DFT results

InGaAlP₃ (indium gallium aluminum phosphide) [Cmc2₁, no. 36], (110) face, t_film = 7.7 Å by HSE06 hybrid DFT -> conduction band minimum below the vacuum level 3.46 eV